Calculated properties

formula  symmetry  system  functional  result
Cl6Fr2Ni  Fm-3m  neutral Cu at an interstitial site (Cu_i), 36-atom supercell  DFT-PBEsol  calculated gap between filled and empty levels 0.000 eV
Ga7N4P3  R3m  Si-on-P substitution (SiP) (site 2 of 3), 16.7% Si doping  BEEF-vdW  calculated gap between filled and empty levels 0.000 eV
Li2O13Ti6  C2/m  In-on-Ti substitution (InTi) (site 2 of 3), substituted fraction x = 1/12  r2SCAN0  calculated gap between filled and empty levels 3.295 eV; net spin moment of the cell 1 μB; largest spin moment on one atom 0.774 μB
Al5As3In2P4  R3m  neutral missing In atom (VIn) (site 2 of 2), 42-atom supercell  DFT-HSE06  calculated gap between filled and empty levels 0.000 eV